DFT (r2SCAN) predicts that NiZrHf (Cm) has a cell volume per atom of 18 Å³/atom.
r2SCAN+rVV10 predicts that rocksalt scandium bismuthide (Fm-3m) has a scandium 3d density of states at the Fermi energy per eV per scandium atom of 0.22, a bismuth 6s density of states at the Fermi energy per eV per bismuth atom of 0.001 and a bismuth 6p density of states at the Fermi energy per eV per bismuth atom of 0.076.
r2SCAN+rVV10 gives Sc₃SbTe₃ (I4₁32) a vibrational contribution to the free energy at 50 K of 25 meV per atom, a vibrational contribution to the free energy at 100 K of 20 meV per atom, a vibrational contribution to the free energy at 200 K of -3 meV per atom, a vibrational contribution to the free energy at 298 K of -38 meV per atom, a vibrational contribution to the free energy at 600 K of -187 meV per atom and a vibrational contribution to the free energy at 1000 K of -445 meV per atom.
r2SCAN and r2SCAN+rVV10 gives AlAgGeTe₄ (I-4) an ion-clamped dielectric constant of 10.2, a vibrational part of the static dielectric constant of 2.05, a RI of 3.19, a birefringence of 0.038, a sub-bandgap reflectance of 0.274 and an electronic polarizability of 39.0 Å³ per formula unit.
DFT (r2SCAN) predicts that CoSc (Pm-3m) has a max. atomic-sphere spin moment m_s of 1.18 μ_B.
r2SCAN+rVV10 gives UCaBr₆ (C2/c) an E_above_hull of 13 meV per atom, a cohesive energy of the solid of 3.99 eV/atom, a crystallographic density D_x of 4.45 g cm⁻³ and a formation energy per atom including spin-orbit coupling of -1.854 eV/atom.
DFT (r2SCAN) gives CdCu₂GeSe₂Te₂ (Fmm2) a cell volume per atom of 26 Å³/atom.
PET-OMat-S (machine-learned potential) predicts that InSnAu₄ (Cmmm) has a lowest optical phonon frequency at Γ (imaginary shown as negative) of 27.93 cm^-1.
DFT (r2SCAN) gives Pt₃RhLa₂Ge₄ (P-4m2) an ω_p of 3.97 eV, an rms band velocity at the Fermi level of 4.79 ×10⁵ m/s, a figure of merit ρ_0λ of 15.6 ×10⁻¹⁶ Ω m², a lowest plasma frequency ω_p of 1.77 eV, a max. plasma freq. of 4.70 eV and an electrical resistivity times electron mean free path (ρ·λ) for transport along the best axis of 11.2 ×10⁻¹⁶ Ω m².
DFT (r2SCAN) predicts that Pb₃Yb₅ (P6₃/mcm) has an interband imaginary permittivity ε″ at 3 eV of 11 and an interband imaginary permittivity ε″ at 5 eV of 7.2.
MACE-MPA-0 (machine-learned potential) gives TlY₂RbS₄ (P-6m2) a G_VRH of 23.25 GPa, a Young's modulus E in the Hill approximation of 58.70 GPa, an elastic modulus C11 of 76.94 GPa, an elastic modulus C12 of 24.94 GPa, an elastic modulus C13 of 22.94 GPa and an elastic modulus C33 of 75.02 GPa.
r2SCAN+rVV10 predicts that SnPbBa (P2/m) has a formation energy per atom of -0.7 eV/atom.
r2SCAN + spin-orbit coupling predicts that CuYBaTe₃ (Cmcm) (remark: The undoped crystal's own electrons and holes change the coefficient by 10 μV/K or more up to 10¹⁸ per cm³ at 600 K and up to 10¹⁹ at 900 K, and the second set's often at heavier doping and lower temperature too. Those values hang on the gap, and on giving electrons and holes the same relaxation time. r2SCAN usually makes a gap too narrow. HSE06 gives these bands a gap of 0.90 eV) has an undoped a-axis Seebeck coefficient at 300 K of 2 μV K⁻¹, an undoped a-axis Seebeck coefficient at 600 K of -90 μV K⁻¹, an undoped a-axis Seebeck coefficient at 900 K of -108 μV K⁻¹, a Seebeck coefficient along b at zero doping and T = 600 K of -33 μV K⁻¹ and a Seebeck coefficient along b at zero doping and T = 900 K of -26 μV K⁻¹.
r2SCAN+rVV10 gives Fr₆H₅Br (C2/m) an average QTAIM charge of Fr of 0.77 e, an average QTAIM charge of H of -0.76 e and an average QTAIM charge of Br of -0.83 e.
hybrid DFT (HSE06) predicts that V₂W (Fd-3m) has a DOS near E_F (about ±0.2 eV) of 0.362 states/eV per atom.
DFT (r2SCAN) predicts that CuIrTiHf (F-43m) has a formation energy per atom of -0.6 eV/atom.
DFT (r2SCAN) predicts that CsV₃O₁₂Te₂ (P6₃) has a calculated SOC-corrected minimum direct gap of 2.91 eV.
r2SCAN+U gives ScCrO3 (Pnma) a volume dependence of the magnetic moment, ∂ln m/∂ln V of 0.22 and a bulk modulus of 212 GPa.
DFT-PBEsol predicts that ZnCuNiLu (R3m) has a lowest optical phonon frequency at Γ (imaginary shown as negative) of 92.63 cm^-1, a ρ_ph(300 K) in the ab plane of 9.721 μΩ-cm, a phonon contribution to the c-axis resistivity at 300 K of 23.35 μΩ-cm, a total EPC strength λ of 0.391 and a mean free path of electrons at 300 K of 8.021 nm.
r2SCAN, with HSE06's ε∞ predicts that V₃Ba₅O₁₃ (P6₃/m) has a wavenumber of the highest vibrational mode at the Brillouin zone center with TO–LO splitting of 894 cm^-1 and a spectral width with ε′ < 0 between 770 and 1250 cm⁻¹ of 66.7 cm^-1.
DFT (r2SCAN) gives TaLa₂LiS₄O₂ (P1) a cell volume per atom of 20 Å³/atom.
DFT (r2SCAN) predicts that In₅CaO₈ (F-43m) has an average QTAIM charge of Ca of 1.59 e, an average QTAIM charge of In of 1.82 e and an average QTAIM charge of O of -1.33 e.
DFT (r2SCAN) predicts that crystalline TaTiN₂ on amorphous HfO₂, interfacial oxygen 7 nm⁻² (remark: a learned potential made the glass; this method failed its lab check) has an EWF of 5.134 eV.
DFT (r2SCAN) predicts that LaSrN₃ (Cmcm) has a maximum magnetic moment on an individual atom of 0.26 μ_B, a saturation magnetisation μ_0M_s of 0.00 T and an energy by which FM order is favored over the best competing order of -49 meV per magnetic atom.